Simulation summary

| Compound | Symmetry | Functional | Result |
|---|---|---|---|
| Ba3Bi5 | Fdd2 | r2SCAN+rVV10 | unit cell volume 2482 Å³; number of atoms in the cell 64; volume per atom 38.78 Å³ |
| NbCoGe | #216 | PBEsol | unit cell volume 179.7 Å³; number of formula units Z 4 |
| C6H4N4S | #60 | r2SCAN+rVV10 | unit cell volume 654.6 Å³; number of formula units Z 4 |
| cubic CsPbBr3 | Pm-3m | PBE | unit cell volume (5 atoms) 217.0 Å³ |
| Hg2GeSiP4 | #82 | HSE06 | unit cell volume (16 atoms) 347.1 Å³ |
| ReAlPb | #129 | r2SCAN | unit cell volume (Z = 2) 116.6 Å³; volume per atom 19.44 Å³ |
| Ca7AlMo8O32 | #1 | r2SCANh | unit cell volume (48 atoms) 606.2 Å³ |
| ZrTi3NbN5 | #107 | PBEsol | unit cell volume (20 atoms) 202.9 Å³ |